First-principles data

| compound | symmetry | functional | remark | result |
|---|---|---|---|---|
| monoclinic Na2Cu2TeO6 | C2/m, No. 12 | r2SCAN+U | - | volume of the unit cell 268.8 Å³; number of formula units Z 2; volume per atom 12.22 Å³ |
| cubic PtGe2 | Fm-3m, No. 225 | SCAN | - | unit cell volume 210.0 Å³; number of atoms in the cell 12; volume per atom 17.50 Å³ |
| orthorhombic MoV2TaC4 | Pmm2, No. 25 | SOGGA | - | unit cell volume (Z = 1) 77.25 Å³ |
| MgSc2SnN4 | Pmm2 | PBEsol | - | unit cell volume 105.3 Å³; number of formula units Z 1 |
| monoclinic Ba2ZnO2Cl2 | C2/m, No. 12 | r2SCAN | - | unit cell volume (14 atoms) 326.2 Å³ |
| tetragonal BaMg2Pb2 | P4/nmm, No. 129 | SevenNet-0 (machine-learned potential) | - | unit cell volume 312.7 Å³; number of formula units Z 2 |
| orthorhombic GdOsB4 | Pbam, No. 55 | r2SCAN | - | volume of the unit cell (Z = 4) 248.2 Å³ |
| tetragonal Hf4CuGa | I422, No. 97 | PBEsol | - | unit-cell volume 221.4 Å³; number of formula units Z 2; volume per atom 18.45 Å³ |
| monoclinic PSe | P2_1/c, No. 14 | r2SCAN+rVV10 | - | unit cell volume 843.5 Å³; number of formula units Z 16 |
| triclinic AgScSTe | P1, No. 1 | PET-OMat-S (machine-learned potential) | - | unit cell volume 462.5 Å³; number of atoms in the cell 16 |
| InGaSSe | P63mc | MACE-MPA-0+D3(BJ) (machine-learned potential) | - | cell volume V (8 atoms) 208.7 Å³; volume per atom 26.08 Å³ |
| NbW2S2Se4 | P3m1 | r2SCAN+D3(BJ) | - | cell volume 185.7 Å³; number of atoms in the cell 9 |
| orthorhombic TaNb3Ru2 | Amm2, No. 38 | PBEsol | - | unit cell volume 194.3 Å³; number of formula units Z 2 |
| orthorhombic ZnCd4S2Se3 | Imm2, No. 44 | PBEsol | - | volume of the unit cell 509.7 Å³; number of formula units Z 2 |
| orthorhombic KHg2PSe4 | I222, No. 23 | SevenNet-l3i5 (machine-learned potential) | doubtful: it relaxed to a cell whose proportions differ from the given one's by over 8% | volume of the conventional unit cell (Z = 2) 486.6 Å³ |
| Pt3CuGa | C2/c | r2SCAN | - | volume of the conventional unit cell 285.8 Å³; number of formula units Z 4 |